Calculated properties

Q: What does r²SCAN+rVV10 give for AgIn2Po3At (Cm)?
A: The electrons per atom (filled shells, Po 6p) is 4.3, the band centre from the valence band top (filled shells, Po 6p) is -2.50 eV, the electrons per atom (filled shells, At 6p) is 5.2 and the band centre from the valence band top (filled shells, At 6p) is -2.63 eV.

Q: What does r²SCAN give for La2RuRh3Sb4 (P-4m2)?
A: The electrons per atom (filled shells, La 5d) is 2.2, the band centre from the Fermi level (filled shells, La 5d) is -2.50 eV, the electrons per atom (filled shells, La 4f) is 0.2, the band centre from the Fermi level (filled shells, La 4f) is -1.80 eV, the electrons per atom (filled shells, Ru 4d) is 7.5 and the band centre from the Fermi level (filled shells, Ru 4d) is -2.20 eV.

Q: What does r²SCAN+rVV10 give for Cs8OI3Br3 (R-3m, no. 166)?
A: The electrons per atom (filled shells, Cs 5p) is 6.0, the band centre from the valence band top (filled shells, Cs 5p) is -8.68 eV, the electrons per atom (filled shells, O 2p) is 5.4, the band centre from the valence band top (filled shells, O 2p) is 0.00 eV, the electrons per atom (filled shells, I 5p) is 5.8 and the band centre from the valence band top (filled shells, I 5p) is -2.27 eV.

Task: estimate the r²SCAN result for Y2CrCoSi2C (Cm).
Answer: electrons per atom (filled shells, Y 4d) 2.1, electrons per atom (filled shells, Cr 3d) 5.2, band centre from the Fermi level (filled shells, Cr 3d) -2.16 eV, electrons per atom (filled shells, Co 3d) 7.9, band centre from the Fermi level (filled shells, Co 3d) -2.17 eV and electrons per atom (filled shells, Si 3p) 3.0

Q: What does r²SCAN+U+rVV10 give for CsTi2Cl7 (P21/m)?
A: The electrons per atom (filled shells, Cs 5p) is 6.0, the band centre from the valence band top (filled shells, Cs 5p) is -7.19 eV, the electrons per atom (filled shells, Ti 3d) is 2.4, the band centre from the valence band top (filled shells, Ti 3d) is -2.38 eV, the electrons per atom (filled shells, Cl 3p) is 5.5 and the band centre from the valence band top (filled shells, Cl 3p) is -2.99 eV.

Q: What does r²SCAN give for Zr5Ta (Cm, no. 8)?
A: The electrons per atom (filled shells, Zr 4d) is 3.1, the band centre from the Fermi level (filled shells, Zr 4d) is -1.37 eV, the electrons per atom (filled shells, Ta 5d) is 4.0 and the band centre from the Fermi level (filled shells, Ta 5d) is -1.39 eV.

Task: estimate the r²SCAN+U result for NaNiCo2F8 (Cmmm).
Answer: electrons per atom (filled shells, Ni 3d) 8.1, band centre from the valence band top (filled shells, Ni 3d) -2.65 eV, electrons per atom (filled shells, Co 3d) 6.9, band centre from the valence band top (filled shells, Co 3d) -4.21 eV, electrons per atom (filled shells, F 2p) 5.7 and band centre from the valence band top (filled shells, F 2p) -4.00 eV

Task: estimate the r²SCAN result for Sc6Ru5Sb (Immm).
Answer: electrons per atom (filled shells, Sb 5p) 3.7 and band centre from the Fermi level (filled shells, Sb 5p) -3.96 eV

Q: What does r²SCAN+U give for FrCoTaO2F4 (C2, no. 5)?
A: The electrons per atom (filled shells, Co 3d) is 7.1, the band centre from the valence band top (filled shells, Co 3d) is -2.19 eV, the electrons per atom (filled shells, Ta 5d) is 2.3, the band centre from the valence band top (filled shells, Ta 5d) is -4.61 eV, the electrons per atom (filled shells, O 2p) is 4.9 and the band centre from the valence band top (filled shells, O 2p) is -2.77 eV.

Task: estimate the r²SCAN result for Nb2P (Pnma, no. 62).
Answer: electrons per atom (filled shells, Nb 4d) 4.4, band centre from the Fermi level (filled shells, Nb 4d) -2.95 eV, electrons per atom (filled shells, P 3p) 3.5 and band centre from the Fermi level (filled shells, P 3p) -5.17 eV

Task: estimate the r²SCAN result for CrB-type ThRh.
Answer: electrons per atom (filled shells, Th 6d) 2.7, band centre from the Fermi level (filled shells, Th 6d) -2.62 eV, electrons per atom (filled shells, Th 5f) 0.6, band centre from the Fermi level (filled shells, Th 5f) -2.24 eV, electrons per atom (filled shells, Rh 4d) 8.2 and band centre from the Fermi level (filled shells, Rh 4d) -2.98 eV

Q: What does r²SCAN+rVV10 give for Fr2UO2S2 (C2/m, no. 12)?
A: The electrons per atom (filled shells, U 6d) is 2.3, the band centre from the valence band top (filled shells, U 6d) is -3.80 eV, the electrons per atom (filled shells, U 5f) is 2.7, the band centre from the valence band top (filled shells, U 5f) is -2.05 eV, the electrons per atom (filled shells, O 2p) is 4.4 and the band centre from the valence band top (filled shells, O 2p) is -3.40 eV.

Task: estimate the r²SCAN result for CaZn6Ge2 (P4/mmm, no. 123).
Answer: electrons per atom (filled shells, Zn 3d) 10, band centre from the Fermi level (filled shells, Zn 3d) -8.09 eV, electrons per atom (filled shells, Ge 4s) 1.7, band centre from the Fermi level (filled shells, Ge 4s) -8.97 eV, electrons per atom (filled shells, Ge 4p) 3.9 and band centre from the Fermi level (filled shells, Ge 4p) -3.44 eV

Q: What does r²SCAN give for AgAuSn (R-3m, no. 166)?
A: The electrons per atom (filled shells, Ag 4d) is 9.8, the band centre from the Fermi level (filled shells, Ag 4d) is -4.80 eV, the electrons per atom (filled shells, Au 5d) is 9.7, the band centre from the Fermi level (filled shells, Au 5d) is -5.02 eV, the electrons per atom (filled shells, Sn 5s) is 1.7 and the band centre from the Fermi level (filled shells, Sn 5s) is -7.05 eV.

Q: What does r²SCAN give for La3NiPt (C2/m, no. 12)?
A: The electrons per atom (filled shells, La 5d) is 2.2, the band centre from the Fermi level (filled shells, La 5d) is -1.82 eV, the electrons per atom (filled shells, La 4f) is 0.2, the band centre from the Fermi level (filled shells, La 4f) is -1.76 eV, the electrons per atom (filled shells, Ni 3d) is 8.8 and the band centre from the Fermi level (filled shells, Ni 3d) is -1.92 eV.

Q: What does r²SCAN+rVV10 give for BaAcAlTe4 (P21/m, no. 11)?
A: The electrons per atom (filled shells, Te 5s) is 1.7, the band centre from the valence band top (filled shells, Te 5s) is -10.68 eV, the electrons per atom (filled shells, Te 5p) is 4.7 and the band centre from the valence band top (filled shells, Te 5p) is -2.14 eV.

Q: What does r²SCAN+U give for InRhPuO6 (P-31c)?
A: The electrons per atom (filled shells, Pu 6d) is 1.5, the band centre from the valence band top (filled shells, Pu 6d) is -4.59 eV, the electrons per atom (filled shells, Pu 5f) is 4.7, the band centre from the valence band top (filled shells, Pu 5f) is -2.32 eV, the electrons per atom (filled shells, O 2p) is 4.7 and the band centre from the valence band top (filled shells, O 2p) is -3.59 eV.

Q: What does r²SCAN give for SrRu2O6 (P-31m, no. 162)?
A: The electrons per atom (filled shells, Ru 4d) is 5.6, the band centre from the valence band top (filled shells, Ru 4d) is -4.25 eV, the electrons per atom (filled shells, O 2p) is 4.9 and the band centre from the valence band top (filled shells, O 2p) is -3.43 eV.

Task: estimate the r²SCAN+rVV10 result for TlAcI4 (C2/m, no. 12).
Answer: electrons per atom (filled shells, I 5p) 5.2 and band centre from the valence band top (filled shells, I 5p) -1.57 eV

Q: What does r²SCAN give for V4InSnC2 (P-6m2, no. 187)?
A: The electrons per atom (filled shells, Sn 5s) is 1.4, the band centre from the Fermi level (filled shells, Sn 5s) is -8.13 eV, the electrons per atom (filled shells, Sn 5p) is 2.8, the electrons per atom (filled shells, C 2p) is 3.3 and the band centre from the Fermi level (filled shells, C 2p) is -4.56 eV.

Task: estimate the r²SCAN result for Co7Al3 (C2/m, no. 12).
Answer: electrons per atom (filled shells, Co 3d) 7.8, band centre from the Fermi level (filled shells, Co 3d) -2.75 eV, electrons per atom (filled shells, Al 3p) 2.6 and band centre from the Fermi level (filled shells, Al 3p) -4.27 eV

Task: estimate the r²SCAN result for Hf2PdPt9 (P4/mmm, no. 123).
Answer: electrons per atom (filled shells, Hf 5d) 2.9, band centre from the Fermi level (filled shells, Hf 5d) -3.92 eV, electrons per atom (filled shells, Pd 4d) 9.2, band centre from the Fermi level (filled shells, Pd 4d) -2.44 eV, electrons per atom (filled shells, Pt 5d) 8.9 and band centre from the Fermi level (filled shells, Pt 5d) -3.53 eV

Q: What does r²SCAN+rVV10 give for Sr2BiS4 (Pbam, no. 55)?
A: The electrons per atom (filled shells, Bi 6s) is 1.8, the band centre from the Fermi level (filled shells, Bi 6s) is -10.43 eV, the electrons per atom (filled shells, Bi 6p) is 2.2, the electrons per atom (filled shells, S 3p) is 5.0 and the band centre from the Fermi level (filled shells, S 3p) is -1.89 eV.

Q: What does r²SCAN give for Zr4MnBi (Pnma, no. 62)?
A: The electrons per atom (filled shells, Bi 6p) is 3.6 and the band centre from the Fermi level (filled shells, Bi 6p) is -3.43 eV.